First-principles data

Compound, Symmetry, Case, Functional, Result
"InAlP (56.25% In)/GaAsP (43.75% P), strained to GaAs (110)", -, -, HSE06 with spin–orbit coupling, valence band step from GaAs0.5625P0.4375 to In0.5625Al0.4375P -0.525 eV; calculated band gap Eg of In0.5625Al0.4375P 2.103 eV; calculated band gap Eg of GaAs0.5625P0.4375 1.591 eV
monoclinic Sn3O4, P2_1/c, "fluorine-for-oxygen substitution (F_O), site 4e at 0.23 0.68 0.5", DD-RSH-CAM, E(+/−) - E_VBM 2.28 eV; E_CBM - E(+/−) 0.63 eV
O1-NiO2, P-3m1, Co on Ni's site, "the study of a defect (r2SCAN+rVV10, against HSE06's band edges)", "formation energy of the defect with the Fermi level at mid-gap, under growth conditions that favour it 0.29 eV"
tetragonal NbZr2H6, I4/mmm, -, DFT-r2SCAN, ΔEf -0.5 eV/atom
monoclinic Ga2Ag6Mg3, C2/m, -, DFT-r2SCAN, real part ε1 of the complex permittivity for 633 nm light -17; imaginary part of the dielectric constant at a wavelength of 633 nm 22
Zr2Ru5B2Sb, P4/mbm, -, DFT-r2SCAN, R(450 nm) 51 %; R(550 nm) 52 %; R(633 nm) 50 %; R(650 nm) 51 %
rhombohedral V2Ga2S5, R3m, -, DFT-r2SCAN, shear modulus of elasticity 20 GPa; Young's modulus E 50 GPa
tetragonal BiHf2Sc2Sb, I4mm, -, DFT-r2SCAN, unscreened Drude plasma energy 3.41 eV; lowest principal unscreened plasma frequency 2.73 eV; energy of the lowest plasmon mode 16.85 eV; solar absorptance αs (opaque) 49 %; daylight transmittance of a 10 nm film 38 %; spectral extent of optical hyperbolicity 0.00 eV
Mg9N2Te6, P-4m2, -, r2SCAN+rVV10, magnetic moment 0.0 Bohr magnetons per atom
rhombohedral Ge3Sb2S6, R3m, -, r2SCAN+rVV10, lowest optical phonon frequency at Γ (imaginary shown as negative) 31.59 cm-1
monoclinic UCuI6, C2, -, r2SCAN+U+rVV10, volume 39 Å³ per atom
trigonal Ni2HgRb3F9, P-3m1, -, DFT-HSE06, calculated energy band gap 4.5 eV
monoclinic AlAgSe2O8, C2/m, at 4 GPa, HSE06+BSE, ground-state direct-exciton binding energy 0.802 eV; 589 nm refractive index with excitonic contributions included 1.840
orthorhombic ordered Pd2Sn0.5Ge0.5, Pnma, 119Sn Mössbauer spectroscopy, DFT-r2SCAN, isomer shift at Sn nuclei (CaSnO3 or SnO2 standard) 1.66 mm/s; quadrupolar splitting for Sn -1.09 mm/s; principal component of the electric field gradient at the tin site 12.8 ×10²¹ V/m²; EFG asymmetry parameter η at the Sn site 0.40
rhombohedral Al3Fe8, R-3m, -, DFT-r2SCAN, ΔEf -0.2 eV/atom
δ-GeS2, I4_1/acd, electron transport, r2SCAN with spin–orbit coupling, "S (600 K, doping 1e+18 cm⁻³) -602 μV K⁻¹; S (600 K, doping 1e+19 cm⁻³) -405 μV K⁻¹; S (600 K, doping 1e+20 cm⁻³) -222 μV K⁻¹; S (600 K, doping 1e+21 cm⁻³) -91 μV K⁻¹"